Simulation summary

MgPd₃Ag (C2/c, #15) by r²SCAN => ε_1 at 633 nm -6.4, optical dielectric constant (imaginary part, 633 nm) 17
Sr₂CaMoO₆ (P2₁/c, #14), Co_Mo by r²SCAN with HSE06 band edges => triple acceptor level (-3/-2) above E_v 3.21 eV, triple acceptor level (-3/-2) below E_c 0.57 eV